Al₂Pt₇Ca₃ (R-3m, rhombohedral) / DFT (r2SCAN) / mean net atomic charge of Ca from Bader analysis: 1.43 e / mean net atomic charge of Pt from Bader analysis: -1.21 e / mean net atomic charge of Al from Bader analysis: 2.09 e
TiRb₂Si₆O₁₅ (Cc, monoclinic) / DFT (r2SCAN) / energy above the hull (EAH): 0.0 meV/atom / cohesive energy: 6.19 eV/atom / D_calc: 3.04 g/cm3